[r2SCAN] Li6Ru2O7 (P-1): total spin moment per formula unit = 4.00 μB